| Compound | Symmetry | Method | Result |
|---|---|---|---|
| SnPtS₂Se₂ | No. 8 | r²SCAN+D3(BJ) | cell volume V 271.0 Å³; number of atoms in the cell 12; volume per atom 22.58 Å³ |
| K₃Na₂Cl₅ | No. 71 | PBEsol | volume of the conventional unit cell 539.0 Å³; number of formula units Z 2; volume per atom 26.95 Å³ |
| Y₃GaC | No. 221 | LDA | unit cell volume 107.9 Å³; number of atoms in the cell 5 |
| CGe₃ | No. 59 | PBEsol | cell volume (8 atoms) 135.0 Å³; volume per atom 16.87 Å³ |